Calculated properties

1. BaSr5S6 (C2/m): r2SCAN+rVV10 n-type DOS effective mass 1.0 m₀, N_c at room temperature 2.7e+19 cm^-3, energy separation to the next conduction band 0.58 eV, effective hole mass 0.94 m₀, hole density-of-states effective mass 2.1 m₀, N_v at room temperature 7.6e+19 cm^-3